Simulation summary

HSE06+SOC predicts that holes in β-vanadium pentoxide has a peak τ-scaled power factor σS²/τ at room temperature of 14 ×10¹⁰ W/(m K² s), a peak τ-scaled power factor σS²/τ at 600 K of 24 ×10¹⁰ W/(m K² s) and a peak τ-scaled power factor σS²/τ at 900 K of 27 ×10¹⁰ W/(m K² s).
r²SCAN+SOC predicts that holes in In₂S₂Te (I4₁md) has a peak τ-scaled power factor σS²/τ at room temperature of 8.8 ×10¹⁰ W/(m K² s), a peak τ-scaled power factor σS²/τ at 600 K of 11 ×10¹⁰ W/(m K² s) and a peak τ-scaled power factor σS²/τ at 900 K of 12 ×10¹⁰ W/(m K² s).